vdW-DF predicts that In$_{2}$GaAlSbAs$_{2}$P (Cm) has a mixing energy relative to In$_{2}$GaAlAs$_{3}$P and In$_{2}$GaAlSb$_{3}$P in the Cm structure of 16.54 meV per atom.